First-principles data

| Crystal | Space group | System | Method | Result |
|---|---|---|---|---|
| Al3Au6La | P1 | - | DFT-r2SCAN | volume-normalized absorption cross section of a small nanosphere in water (400–700 nm) 17 μm²/μm³; volume-normalized absorption cross section of a small nanosphere in water (700–1350 nm) 4.1 μm²/μm³ |
| Y2ZnGeN4 | I-4 | on the lattice of Sc2ZnGeN4 | DFT-HSE06 | frequency of the lowest Γ-point optical mode (negative values denote imaginary frequencies) 117.5 cm^-1 |
| W2CuYO8 | P-1 | H interstitial | r²SCAN with HSE06 band edges | emission bandwidth at 300 K for hole capture by a center of charge 0 0.54 eV |
| CaAu5Ga2 | Immm | - | DFT-r2SCAN | DOS at E_F 0.34 per eV per atom |
| HgMgNaF5 | C2/c | - | DFT-r2SCAN | avg. Bader vol. (Na) 9.2 Å3; avg. Bader vol. (Mg) 4.4 Å3; avg. Bader vol. (Hg) 20.4 Å3; avg. Bader vol. (F) 16.3 Å3 |
| Pt2Mg4LaBa | Amm2 | - | DFT-r2SCAN | K_0 50 GPa |
| Ir7CoRu4 | C2 | - | PBEsol+DMFT | maximum long-time d-shell magnetic moment in the paramagnetic phase 0.357 μB; largest unscreened (instantaneous) d-shell local moment 1.567 μB; quasiparticle mass enhancement factor m*/m_b 1.171 |
| C8H10Li4O13 | C2221 | - | r²SCAN+rVV10 | K_0 34 GPa |
| Ca3Ga2P4 | C2/c | temperature: 1200 | PET-MAD, by classical dynamics | average coefficient of linear thermal expansion between 300 K and 1200 K from MD simulations using a universal machine-learning potential 15.0 10⁻⁶/K |
| WPuC2 | Pnma | - | DFT-r2SCAN | calculated band gap with SOC 0.00 eV |
| AlGa7Se5S3 | P3m1 | - | PBE0 | calculated electronic band gap 2.76 eV |
| ZnAuCa3 | C2/m | - | DFT-r2SCAN | perceptual lightness L* 87; a* -3; CIELAB b* 8; metric chroma C*_ab 9 |
| double perovskite TaLuBa2O6 | - | - | DFT-HSE06 | calculated electronic band gap 5.05 eV |
| RbNCO | R3m | on the lattice of KNCO | DFT-HSE06 | calculated electronic band gap 5.83 eV |
| RhPt3Ba2O12 | R-3m | - | DFT-r2SCAN | logarithmic volume derivative of the magnetic moment 0.04; inverse volume compressibility 133 GPa |
| cubic NaF(100) on top of anti-Ruddlesden-Popper Ca4P2O(001), fit 2 | - | - | r²SCAN+rVV10 | work of separation (WoS) 0.503 J/m²; shortest interatomic distance across the interface 2.31 Å; interfacial dipole shift -1.33 eV |